Simulation summary

cubic ordered CdTe0.875Se0.125 (F-43m, No. 216), Li substitutional on Cd, Wyckoff position 16e (0.62, 0.62, 0.62), at the chemical potential limit most favorable to the defect by r2SCAN+rVV10 with HSE06 band edges -> formation energy with Fermi level in mid gap 0.34 eV
monoclinic Zn3SeS2 (Cc, No. 9), N substitutional on S, 4a site at x = 0.39, y = 0.25, z = 0.63, growth conditions giving the lowest defect formation energy by r2SCAN with HSE06 band edges -> formation energy with Fermi level in mid gap 1.49 eV
cubic ordered Ga0.75Al0.25Sb (P-43m, No. 215), Ga monovacancy, growth conditions most conducive to defect formation by r2SCAN+rVV10 with HSE06 band edges (remark: further charges may be stable) -> formation energy with Fermi level in mid gap 1.85 eV
β-silver metavanadate (Cm, No. 8), H at an interstitial site, at the chemical potentials of the host's decomposition phases by r2SCAN with HSE06 band edges -> formation energy with Fermi level in mid gap 0.47 eV